crystal  symmetry  system  method  result
Be$_{3}$Zn$_{3}$S$_{5}$Se  P3m1, No. 156  -  HSE06 hybrid DFT  computed E$_{gap}$ 3.05 eV
Mg$_{2}$Ga$_{2}$S$_{5}$  P$\bar{3}$m1, No. 164  -  r²SCAN+rVV10  MFP below which phonons contribute 50% of κ$_{lat}$ at 300 K (r²SCAN, BTE) 42.7 nm; proportion of heat-carrying phonon scattering due to four-phonon interactions in an r2SCAN BTE calculation at 300 K 7.0 %
MgPd$_{6}$Sb  P4/mmm, No. 123  -  r2SCAN meta-GGA  N(E$_{F}$) including spin-orbit coupling 0.54 per eV per atom
Ba(O2)3  C2/c  -  r2SCAN meta-GGA  elastic constant C$_{44}$ 20.7 GPa; elastic constant C$_{55}$ 9.8 GPa; elastic constant C$_{66}$ 11.5 GPa; elastic constant C$_{15}$ 8.1 GPa; elastic constant C$_{25}$ -3.6 GPa; elastic constant C$_{35}$ 2.3 GPa
BaPd$_{3}$P$_{2}$  C2/m, No. 12  -  r2SCAN meta-GGA  EFG V$_{zz}$ (Ba) -7.84 ×10²¹ V/m²; quadrupole asymmetry parameter for barium 0.23; magnitude of C$_{Q}$(Ba) 44.7 MHz; highest NQR transition frequency for Ba 22.5 MHz
SrSc$_{2}$HfO$_{6}$  P$\bar{3}$m1, No. 164  -  r2SCAN meta-GGA  unit-cell parameter a 3.596 angstrom; c-axis lattice parameter 12.12 angstrom; D$_{calc}$ 5.530 g/cm3; average nearest-neighbor distance 2.077 angstrom
K$_{2}$Sr$_{14}$Ge$_{3}$Te$_{9}$  R3, No. 146  neutral vacancy on the tellurium sublattice  r²SCAN+rVV10  vacancy-induced change in total magnetic moment 0.00 Bohr magnetons
MgZnS2  P-4m2  at 300 K  r2SCAN meta-GGA  force from third-order IFCs as % of that from second-order IFCs at classical thermal displacements 20; 100 × τ$_{4ph}$⁻¹/τ$_{total}$⁻¹ for heat-carrying modes 9; coherence contribution to lattice thermal conductivity in percent 1
MgGa$_{2}$TiO$_{6}$  R3, No. 146  conduction-band electrons  r²SCAN with spin–orbit coupling  S at carrier concentration 1e+18 cm⁻³ and T = 300 K -790 uV/K; S at carrier concentration 1e+19 cm⁻³ and T = 300 K -592 uV/K; S at carrier concentration 1e+20 cm⁻³ and T = 300 K -394 uV/K; S at carrier concentration 1e+21 cm⁻³ and T = 300 K -201 uV/K
Zr$_{8}$C$_{3}$N$_{3}$S$_{2}$  P$\bar{3}$m1, No. 164  -  r2SCAN meta-GGA  density of states at the Fermi level 0.27 per eV per atom
DyMnCu$_{4}$P$_{3}$  Pnma, No. 62  -  r2SCAN meta-GGA  formation energy per atom -0.61 eV per atom
tetragonal Lu$_{2}$Ge$_{2}$O$_{7}$  -  -  r2SCAN meta-GGA  effective mass of electrons 0.42 m_e
infinite-layer SrCuO$_{2}$  P4/mmm, No. 123  uniaxially strained by +3.6% along [110]  r2SCAN meta-GGA  density of states within about 0.2 eV of the Fermi energy 0.182 states/eV per atom; mean carrier speed at the Fermi energy 6.701 10⁵ m/s; polarization-averaged intraband plasma energy 4.060 eV; ⟨ρλ⟩ (orientational average) 20.61 10⁻¹⁶ Ω m²; ΔE vs. the undeformed cell 13.68 meV/atom; applied uniaxial stress (σ > 0 for tension) 9.235 GPa
BaYGaS$_{4}$  P2$_{1}$/m, No. 11  -  r²SCAN+rVV10  m$_{e}$* (DOS) 0.67 m_e; 300 K effective density of conduction-band states N$_{C}$ 1.4e+19 per cm³; CB1–CB2 separation 1.05 eV; hole effective mass m$_{p}$* 0.86 m_e; hole DOS effective mass 1.6 m_e; effective density of states in the valence band at 300 K 5.3e+19 per cm³
Co$_{2}$ScO$_{6}$  P$\bar{3}$1m, No. 162  -  PBEsol+DMFT  largest screened d-shell local moment in the paramagnetic phase 1.028 Bohr magnetons; max. instantaneous d moment 1.739 Bohr magnetons; m*/m$_{band}$ 2.191
Pd$_{4}$SnGe  Pnma, No. 62  -  r2SCAN meta-GGA  N(E$_{F}$) including spin-orbit coupling 0.20 per eV per atom